Simulation summary

According to PBE0, vacancy-ordered double perovskite Cs₂TiCl₆ (+1.6% isotropic strain within the (001) plane) has a theoretical smallest direct gap of 4.344 eV.
Measurements on unstrained SiC (cubic, F-43m) find a smallest direct gap of 6.0 eV (300 K). According to GFN1-xTB (tight binding), 2H-SiC (P63mc) (+1.5% biaxial strain in the (10-10) plane) has a theoretical smallest direct gap of 4.085 eV.
According to HSE06@PBE, MgZnSSe (Pmm2) (+2.4% isotropic strain within the (010) plane) has a theoretical smallest direct gap of 2.854 eV.
In the lab, NaI (Fm-3m) at ambient pressure shows a band gap of 5.89 eV. According to GW (G0W0 from PBE), NaI (Fm-3m) (at 1.5 GPa) has a theoretical smallest direct gap of 5.826 eV.
According to HSE03, a two-dimensional (2D) nanosheet of lead bismuth telluride PbBi₂Te₄ has a theoretical smallest direct gap of 1.502 eV.
In the lab, CdS (wurtzite, P63mc) at ambient pressure shows a band gap of 2.42 eV (at Γ). According to HSE, wurtzite CdS (P63mc) (at 2 GPa) has a theoretical smallest direct gap of 2.074 eV.
According to GGA-PBEsol, the cadmium zirconium titanium oxide Cd₂ZrTiO₆ (R3) has a theoretical smallest direct gap of 2.413 eV.
At the PBE0 level, SiGe (P-6m2) (+2.4% isotropic strain within the (0001) plane) shows a theoretical smallest direct gap of 1.407 eV.